Computed values

At the HSE level, GaInSe3TeZn (#1) (uniaxially strained by -2.4% along [100]) shows a computed energy gap of 1.94 eV.
At the WC level, Rb2MgCdF6 (Fm-3m) shows a computed energy gap of 4.96 eV.
According to HSE06+D3(BJ), ordered GaTe0.25Se0.25S0.5 (#8) ((100) plane strained biaxially by -1%) has a computed energy gap of 1.82 eV.
According to LDA, Ti5Co6Ni (Immm) has a computed energy gap of 0.00 eV.
At the HISS level, NiAs-type MgS (P63/mmc) shows a computed energy gap of 5.08 eV.
At the HSE level, LiAuF4 (lithium tetrafluoroaurate) (#15) shows a computed energy gap of 4.34 eV.
At the SCAN+rVV10 level, Ge3S5Se (#8) ((001) plane strained biaxially by +1%) shows a computed energy gap of 0.43 eV.
At the r²SCAN level, CoHf4Ni3Si4 (#25) (using the V4CoNi3Si4 cell parameters) shows a computed energy gap of 0.00 eV.